Q: What does r²SCAN give for Pt₄Sr₃Ge₂ [No. 12]?
A: The elastic modulus c11 is 95.4 GPa, the elastic modulus c12 is 52.9 GPa, the elastic modulus c13 is 45.9 GPa, the elastic modulus c22 is 120 GPa, the elastic modulus c23 is 64.6 GPa and the elastic modulus c33 is 104 GPa.

Q: What does r²SCAN give for Zr3MnN [Cmcm]?
A: The plasma frequency is 2.55 eV, the Fermi-surface rms average of v_F is 2.48 ×10⁵ m/s, the electrical resistivity times electron MFP is 20.4 ×10⁻¹⁶ Ω m², the lowest free-carrier plasma energy is 1.73 eV, the ω_p,max is 3.66 eV and the product of bulk resistivity and mean free path (ρ_0λ) along the optimal axis is 11.2 ×10⁻¹⁶ Ω m².

Q: What does r2SCAN+U give for HfFeBi₂O₆ [No. 14]?
A: The electron band mass is 1.10 m0.

Task: estimate the r²SCAN result for KSi₂P₃ [No. 15].
Answer: elastic modulus c44 22.0 GPa, elastic modulus c55 22.0 GPa, elastic modulus c66 64.3 GPa, elastic modulus c15 0.0 GPa, elastic modulus c25 0.0 GPa and elastic modulus c35 0.0 GPa

Task: estimate the HSE06 result for delafossite copper indium oxide [No. 166] (+2.4% shear strain between [0001] and [1-100]).
Answer: minimum optical phonon frequency ω_min at the Γ point (imaginary modes negative) 125.2 1/cm

Task: estimate the HSE06 result for Zr₂ThF₁₂ [No. 12].
Answer: calculated minimum direct band gap 8.13 eV, calculated fundamental gap including spin–orbit effects 8.10 eV and calculated direct band gap with SOC 8.14 eV

Measurements on CaTiO3 (orthorhombic perovskite, Pnma) find a smallest direct gap of 3.5 eV (Gamma-Gamma, approximate).
Task: estimate the revTPSS result for cubic CaTiO3 [Pm-3m].
Answer: calculated minimum direct band gap 2.47 eV

Q: What does r2SCAN+U give for CeTiO3Cl [C2/m]?
A: The mean Ce Bader volume is 18.5 Å³, the mean Ti Bader volume is 7.0 Å³, the mean O Bader volume is 14.2 Å³ and the mean Cl Bader volume is 29.5 Å³.